Calculated properties

ZnCrF6 in R-3, at 300 K by r2SCAN+U -> heat capacity at constant volume (Cv) 2.87 MJ/(m³ K)
monoclinic C18H18O5 in C2, monoclinic by r2SCAN+rVV10 -> E_hull 228 meV/atom, E_coh per atom 4.98 eV/atom, crystal density 1.45 g/cm3
orthorhombic Ca3In2Ga3 in Cmcm, orthorhombic by r2SCAN -> Re(ε) at 633 nm 0.60, imaginary part of the relative permittivity at 633 nm 27
UOsB4 in Cmmm by r2SCAN -> first-neighbor distance r(B–B) 1.74 Å, distance between the nearest osmium and boron atoms 2.25 Å, distance between the nearest uranium and boron atoms 2.64 Å